Simulation summary

Task: estimate the HSE06 result for the Al–vacancy complex (AlB–VN) in h-boron nitride (remark: Al_B–v_N(-1) has rearranged away from the named sites).
Answer: binding energy of the complex ((Al_B–V_N)′ formed from Al_B× + V_N′, energy released on pairing) 3.41 eV

Task: estimate the r²SCAN result for tetragonal BaCu4Si2 (space group I4/mcm).
Answer: barium electric field gradient (V_zz) 24.8 ×10²¹ V/m², asymmetry parameter η of the Ba EFG tensor 0.00, size of the Ba NMR quadrupolar coupling C_Q 141 MHz, highest Ba NQR frequency 70.6 MHz, copper electric field gradient (V_zz) -2.44 ×10²¹ V/m² and asymmetry parameter η of the Cu EFG tensor 0.00